Calculated properties

| compound | symmetry | system | functional | remark | result |
|---|---|---|---|---|---|
| Au2LaZn3 | P6/mmm | - | r²SCAN | - | L* 84; a* coordinate in CIELAB color space -5; b* coordinate in CIELAB colour space 12; chroma C* 13 |
| AgCu2S4Ta | P-42m | hole transport | r²SCAN + SOC | - | Seebeck coefficient S at T = 900 K and doping concentration 1e+18 cm⁻³ 733 uV/K; Seebeck coefficient S at T = 900 K and doping concentration 1e+19 cm⁻³ 534 uV/K; Seebeck coefficient S at T = 900 K and doping concentration 1e+20 cm⁻³ 339 uV/K; Seebeck coefficient S at T = 900 K and doping concentration 1e+21 cm⁻³ 159 uV/K |
| KO2Sc | R-3m | missing Sc atom | r²SCAN with HSE06 band edges | - | emission linewidth at room temperature for electron capture by the -2 charge state 0.65 eV |
| c-trizirconium tetranitride | - | substitutional Si on the N site | DD-RSH-CAM | - | trap level Et − Ev (3+/+) 0.99 eV; trap depth Ec − Et (3+/+) 0.46 eV; trap level Et − Ev (+/-) 1.28 eV; trap depth Ec − Et (+/-) 0.17 eV |
| C10H7Br3N2O | P-1 | - | r²SCAN+rVV10 | - | E_hull 363 meV atom⁻¹; cohesive energy (E_coh) 4.80 eV per atom; crystallographic density Dx 2.42 g/cm^3 |
| Ba2F8Ru | C2/m | - | r²SCAN | elastically unstable | C11 90.6 GPa; C12 18.7 GPa; C13 48.6 GPa; C22 87.9 GPa; C23 27.7 GPa; C33 91.1 GPa |
| La4Pt3Rh | Pmm2 | - | r²SCAN | - | plasma energy 4.41 eV; root-mean-square Fermi velocity 5.24 ×10⁵ m/s; figure of merit ρ0λ 14.1 ×10⁻¹⁶ Ω m²; lowest plasma frequency ωp 3.51 eV; maximum plasma frequency 4.97 eV; figure of merit ρλ along the optimal transport axis 11.3 ×10⁻¹⁶ Ω m² |
| ZrO2–crystalline Ta3NbC4 interface | - | - | r²SCAN with HSE06 band edges | a learned potential made the glass; doubtful | φBp 3.812 eV |